Q: What does r2SCAN give for HfZrPd4Al2 (space group P-6m2)?
A: The N(EF) with SOC is 0.63 per eV per atom.

Task: estimate the r2SCAN result for LaAgSbH (space group P4/nmm).
Answer: N(EF) with SOC 0.015 per eV per atom

Task: estimate the r2SCAN result for Ho5Ni2Sb (space group I4/mcm).
Answer: N(EF) with SOC 0.76 per eV per atom

Q: What does r2SCAN give for CaIr2Ga5 (space group Immm)?
A: The N(EF) with SOC is 0.36 per eV per atom.

Q: What does r2SCAN+rVV10 give for niobium ditelluride (NbTe2) (space group P6_3/mmc)?
A: The N(EF) with SOC is 0.36 per eV per atom.

Task: estimate the r2SCAN result for CaGaSn2 (space group P4/mmm).
Answer: N(EF) with SOC 0.40 per eV per atom

Q: What does r2SCAN+rVV10 give for Gd6CoTe2 (space group P-62m)?
A: The N(EF) with SOC is 0.82 per eV per atom.

Q: What does r2SCAN give for HfRuRhZn (space group Pmmm)?
A: The N(EF) with SOC is 0.46 per eV per atom and the SOC-corrected cohesive energy is 5.36 eV/atom.

Task: estimate the r2SCAN result for Y2SnS (space group R-3m).
Answer: N(EF) with SOC 0.38 per eV per atom

Task: estimate the r2SCAN+rVV10 result for KNbPdTe3 (space group P2_1/m).
Answer: N(EF) with SOC 0.11 per eV per atom

Q: What does r2SCAN+rVV10 give for Ca2AgSb (space group Fm-3m)?
A: The N(EF) with SOC is 0.04 per eV per atom.

Q: What does r2SCAN give for Hf3BSe3 (space group P21/m)?
A: The N(EF) with SOC is 0.22 per eV per atom.

Task: estimate the r2SCAN result for Ag2Au4Sn3 (space group C2/m).
Answer: N(EF) with SOC 0.33 per eV per atom

Task: estimate the r2SCAN+rVV10 result for TlRhUSe3 (space group Cmcm).
Answer: N(EF) with SOC 0.39 per eV per atom

Task: estimate the r2SCAN result for VCrPt6 (space group P4/mmm).
Answer: N(EF) with SOC 1.04 per eV per atom and SOC-corrected cohesive energy 5.31 eV/atom

Q: What does r2SCAN give for LaRh4Ir2 (space group I4/mmm)?
A: The N(EF) with SOC is 1.26 per eV per atom and the SOC-corrected cohesive energy is 5.67 eV/atom.

Q: What does r2SCAN give for Mg6Au5Sn (space group Immm)?
A: The N(EF) with SOC is 0.27 per eV per atom.

Q: What does r2SCAN give for MgNiIrZn (space group F-43m)?
A: The N(EF) with SOC is 0.38 per eV per atom and the SOC-corrected cohesive energy is 3.77 eV/atom.

Q: What does r2SCAN give for Li2MgHg4Cd (space group R-3m)?
A: The N(EF) with SOC is 0.26 per eV per atom.

Task: estimate the r2SCAN result for Pd2Pt8Sb (space group C2/m).
Answer: N(EF) with SOC 1.10 per eV per atom

Task: estimate the r2SCAN result for CrFe2Pt (space group P4/mmm).
Answer: N(EF) with SOC 0.36 per eV per atom and SOC-corrected cohesive energy 4.68 eV/atom

Q: What does r2SCAN give for Ba8RhAu2Ga (space group Cmmm)?
A: The N(EF) with SOC is 0.81 per eV per atom.

Q: What does r2SCAN give for CuAu3Ga (space group P-1)?
A: The N(EF) with SOC is 0.29 per eV per atom.

Q: What does r2SCAN give for VRhIr (space group Cmcm)?
A: The N(EF) with SOC is 0.73 per eV per atom and the SOC-corrected cohesive energy is 5.88 eV/atom.

Task: estimate the r2SCAN result for MgTi2CoIr2Al2 (space group P-4m2).
Answer: N(EF) with SOC 0.43 per eV per atom and SOC-corrected cohesive energy 5.22 eV/atom

Q: What does r2SCAN give for Mn2AgAu6 (space group C2/m)?
A: The N(EF) with SOC is 0.30 per eV per atom.

Task: estimate the r2SCAN result for Pd2Pt6In (space group C2/m).
Answer: N(EF) with SOC 1.07 per eV per atom

Task: estimate the r2SCAN result for WFeP (space group Pnma).
Answer: N(EF) with SOC 0.46 per eV per atom and SOC-corrected cohesive energy 5.46 eV/atom

Q: What does r2SCAN+U give for Cu9Ta16O48 (space group Fmmm)?
A: The N(EF) with SOC is 0.18 per eV per atom.

Task: estimate the r2SCAN result for Ba2Au7Ga2 (space group C2/m).
Answer: N(EF) with SOC 0.32 per eV per atom

Task: estimate the r2SCAN result for Y2PtN2 (space group I4/mmm).
Answer: N(EF) with SOC 0.07 per eV per atom and SOC-corrected cohesive energy 6.19 eV/atom

Task: estimate the r2SCAN result for TiPd5Au6 (space group Cmmm).
Answer: N(EF) with SOC 0.44 per eV per atom